According to LDA, Ba3Ta2O8 (space group R-3m) has a volume of the unit cell (hexagonal axes, Z = 3) of 636.8 Å³ and a volume per atom of 16.33 Å³.
At the PET-OMAD-S (machine-learned potential) level, InAlPAs (space group P3m1) shows a unit cell volume of 289.7 Å³, a number of atoms in the cell of 12 and a volume per atom of 24.14 Å³.